Simulation summary

Within PET-OMat-S (machine-learned potential), trigonal HgS (P3m1, #156) is found to have a unit cell volume (40 atoms) of 1079 Å³. orthorhombic Co4AgFe (Pmm2, #25) was studied in LDA, where its unit cell volume equals 67.52 Å³, its number of formula units Z equals 1 and its volume per atom equals 11.25 Å³. Mn3Ir2Se8 (C2/m) was studied in PBEsol (remark: not the ground state), where its unit cell volume equals 537.1 Å³ and its number of formula units Z equals 2. CrRh2VO6 (R3) was studied in r2SCAN+U, where its unit cell volume (hexagonal axes) equals 307.5 Å³ and its number of formula units Z equals 3. rhombohedral K4ZnP2 (R-3m, #166) was studied in PBEsol, where its unit cell volume (hexagonal axes, 21 atoms) equals 689.5 Å³. Within PBEsol, Fe2MnGa (Fm-3m) is found to have a unit cell volume of 177.0 Å³ and a number of formula units Z of 4. Within r2SCAN+D3(BJ), monoclinic Sb4SSeTe4 (Cm, #8) is found to have a unit cell volume of 603.8 Å³, a number of atoms in the cell of 20 and a volume per atom of 30.19 Å³. monoclinic ZnSn2GeO4 (Cm, #8) was studied in MACE-MPA-0 (machine-learned potential), where its unit cell volume equals 272.0 Å³, its number of formula units Z equals 2 and its volume per atom equals 17.00 Å³. Within r2SCAN+rVV10, monoclinic RbIn3Mo12Te5S7 (Pm, #6) is found to have a unit cell volume of 646.8 Å³ and a number of formula units Z of 1. orthorhombic Ga4O4TeSe (Cmmm, #65) was studied in r2SCAN, where its unit cell volume equals 284.1 Å³ and its number of atoms in the cell equals 20. orthorhombic Ga2In4N3As3 (Pmm2, #25) was studied in r2SCAN, where its unit cell volume equals 235.3 Å³ and its number of atoms in the cell equals 12. triclinic AlSe2 (P1, #1) was studied in PBEsol (remark: doubtful: this method may have relaxed the cell to another structure than the given one), where its unit cell volume equals 142.5 Å³, its number of formula units Z equals 2 and its volume per atom equals 23.74 Å³. tetragonal CsSnIBr2 (P4/mmm, #123) was studied in PBEsol, where its unit cell volume (5 atoms) equals 206.4 Å³. B20 CoGe was studied in PET-OMAD-S (machine-learned potential), where its unit cell volume equals 95.13 Å³, its number of atoms in the cell equals 8 and its volume per atom equals 11.89 Å³. ramsdellite TiO2 (Pnma, #62) was studied in PBEsol, where its unit cell volume (Z = 4) equals 135.4 Å³. hexagonal In2GaAlO6 (P-6m2, #187) was studied in PBE, where its unit cell volume equals 116.3 Å³, its number of formula units Z equals 1 and its volume per atom equals 11.63 Å³.